Computed values

FrAmSe2 (R-3m, no. 166) / r²SCAN+rVV10 / saturation magnetization: 0.51 T / spin polarization ratio at the Fermi level: 100 %
ZrSi2C3 (Imm2, no. 44) / r2SCAN / calculated E_g: 0.60 eV
Sc2Ti4Sn3C3 (C2/c, no. 15) / r2SCAN / heat of formation: -0.80 eV/atom
SbP4O12 (C2/c, no. 15) / r2SCAN / hole effective mass at 21° from the c* axis: 18 m_0 / b-axis hole mass m_h,b: 40 m_0 / [10−1] hole mass: 48 m_0
AuPaCl6 (P-1, no. 2) / r²SCAN+rVV10 / calculated direct band gap: 2.04 eV / bandgap calculated with spin–orbit coupling (SOC): 1.76 eV
NaPb2ReO6 (Pa-3, no. 205) / r2SCAN / mean atomic volume: 14.6 A^3/atom
cubic YMg(110) deposited on cubic ScPdSb(110) / r²SCAN+rVV10 / shortest nearest-neighbour distance across the interface: 2.70 angstrom / interface dipole Δ: -0.273 eV
TiV2PtN (P4/mmm, no. 123) / r2SCAN / heat of formation: -1.11 eV/atom
Zr6ON (P-31c, no. 163) / r2SCAN / bulk elastic modulus: 137 GPa
Zn(OH)2 (P212121) / HSE06 / calculated direct band gap: 4.93 eV
La3Sc7Pt4 (C2/m, no. 12) / r2SCAN / average net Bader charge per La atom: 1.05 e / average net Bader charge per Sc atom: 1.12 e / average net Bader charge per Pt atom: -2.76 e
Zr5ZnSn3 (P63/mcm, no. 193) / r2SCAN / bandgap calculated with spin–orbit coupling (SOC): 0.00 eV
ZrRhPdAu (Pmmm, no. 47), [010] axis strained by +1.6%, remaining dimensions unchanged / PBEsol / DOS within ~0.2 eV of E_F: 0.213 states/eV per atom / Fermi-surface average of v_F: 3.461 10⁵ m/s / E_strain: 3.791 meV atom⁻¹ / uniaxial normal stress (compression negative): 4.641 GPa
AgCuSb2Se4 (P-1, no. 2) / MPB, on r²SCAN with the gap of HSE06 / minimum pitch between two waveguides at 1550 nm: 869 nm
(001) Tb2Ni2Zn surface (Immm, no. 71), Tb-terminated, with Ni2Zn beneath / r2SCAN / E_surf: 1.26 J m⁻²
ordered AlAs0.4Sb0.6 (I-4m2, no. 119) / PBEsol / mean atomic volume: 26.7 A^3/atom
Fe3Ni3Ga2 (Pmmm, no. 47) / r2SCAN / mean atomic volume: 11.8 A^3/atom
Fe2Rh6Ir (C2/m, no. 12) / r2SCAN / magnitude of the spin contribution to the iron magnetic moment in the presence of SOC: 3.27 μB
Ga2In2P3As (I-4m2, no. 119) / r2SCAN / heat of formation: -0.40 eV/atom
C9H12N4O (P-1, no. 2) / r²SCAN+rVV10 / nitrogen 2p occupation number per atom: 3.5 / N 2p-band center vs. VBM (occupied states): -5.10 eV
TiW8Mn (R-3m, no. 166), double counting: fixed, bands: r2scan, kelvin: 600 / r²SCAN+DMFT at 600 K with a fixed double counting / DMFT magnetic-ion character of the band-edge states (lesser of the two edge values, 0 if there is no gap or a broad band defines it): 0.00 %
Rb2WClF6 (P1, no. 1) / HSE06 / calculated direct band gap: 2.18 eV
Sr2MnN3 (Cmce, no. 64), T = 300 K / r2SCAN / force from third-order IFCs as % of that from second-order IFCs at classical thermal displacements: 15 / percentage contribution of four-phonon processes to the scattering of heat-carrying phonons: 9 / Wigner coherence term as a percentage of total κ_L: 9
YNi2B2C (I4/mmm, no. 139) / LDA / magnetization M: 0.00 Bohr magnetons per atom
BaCo2V2O8 (R-3, no. 148) / r²SCAN+U / G-modulus: 41.7 GPa / elastic modulus: 106 GPa / Poisson ratio (ν): 0.27 / ρ: 4.82 g/cm^3 / bulk modulus under hydrostatic loading: 65.4 GPa / A_U: 0.94
HfTeH2 (R-3m, no. 166), keeping the HfSeH2 lattice / rVV10 / wavenumber of the lowest-lying optical phonon at the Brillouin zone centre (negative if imaginary): 48.55 cm-1
AgBiOS (Pcca, no. 54) / r2SCAN / hole mass parallel to the c-axis: 0.34 m_0 / b-axis hole mass m_h,b: 1.5 m_0 / a-axis hole effective mass: 1.9 m_0
Sr6Te3SeS2 (C2/m, no. 12), holes / r²SCAN with spin–orbit coupling / Seebeck coefficient at 900 K and a carrier concentration of 1e+18 cm⁻³: 597 μV K⁻¹ / Seebeck coefficient at 900 K and a carrier concentration of 1e+19 cm⁻³: 400 μV K⁻¹ / Seebeck coefficient at 900 K and a carrier concentration of 1e+20 cm⁻³: 219 μV K⁻¹ / Seebeck coefficient at 900 K and a carrier concentration of 1e+21 cm⁻³: 96 μV K⁻¹
Li2ZnSnSe4 (I-42m, no. 121), temperature: 300 / Boltzmann equation in PET-MAD, on a structure that the potential relaxed and DFT didn't / proportion of lattice thermal conductivity due to interband phonon tunnelling at 300 K (Boltzmann transport, machine-learned interatomic potential): 0.78 % / four-phonon scattering fraction for heat-carrying phonons at 300 K (BTE, MLIP): 17.6 % / phonon mean-free-path at a normalised accumulated thermal conductivity of 0.5 at 300 K (Peierls–Boltzmann equation, ML interatomic potential): 78.8 nm / κ_L along a at 300 K (MLIP, BTE): 12.61 W/m·K / κ_L along b at 300 K (BTE, MLIP): 12.61 W/m·K / c-axis κ_lat at 300 K from Boltzmann transport with a machine-learned force field: 5.85 W/m·K
Ti4Mn (I4/m, no. 87) / r2SCAN / Mn quadrupolar coupling magnitude: 7.23 MHz / highest zero-field quadrupole resonance frequency of the Mn nuclei: 2.17 MHz
HgCdTe2 (R3m), interstitial Mg / r²SCAN+rVV10 / intercalation voltage for one added Mg atom: -0.36 V / volume occupied by a single inserted Mg atom: 36.9 Å^3 / change in total magnetic moment of the cell on adding one Mg atom: 0.00 μB
Sr2LaAg3 (Cmmm) / r2SCAN / average Bader volume per Sr atom: 21.6 Å^3 / average Bader volume per La atom: 25.1 Å^3 / average Bader volume per Ag atom: 35.4 Å^3